Simulation summary

Compound	Symmetry	System	Method	Result
InMg2CuS4	Pmn21	-	HSE06	net spin moment 0.00 μB per atom
NbSb4	C2/c	-	PET-OMat-S (machine-learned potential)	E_f 0.06 eV per atom
TcSr3LiO6	R-3c	-	r²SCAN	me* in the ab plane 32 m0; electron effective mass along [001] 9.0 m0
In4SrS7	Pmmn	-	r²SCAN	r2SCAN-calculated gap in the absence of spin-orbit effects 2.00 eV
Np3LiK2S8	P1	-	r2SCAN+rVV10	E_f -1.62 eV per atom
NiCo2Zr5	I4/mcm	-	r²SCAN	avg. Bader vol. (Zr) 16.5 Å³; avg. Bader vol. (Co) 19.0 Å³; avg. Bader vol. (Ni) 23.4 Å³
ilmenite-type TlSbO3	R-3	electrons	r2SCAN + spin-orbit coupling	S (300 K, doping 1e+18 cm⁻³) -642 μV K⁻¹; S (300 K, doping 1e+19 cm⁻³) -444 μV K⁻¹; S (300 K, doping 1e+20 cm⁻³) -246 μV K⁻¹; S (300 K, doping 1e+21 cm⁻³) -63 μV K⁻¹
W5Ta	Cmmm	1.5 GPa	HSE06	near-Fermi-level density of states (DOS, window half-width ≈ 0.2 eV) 0.261 states/eV per atom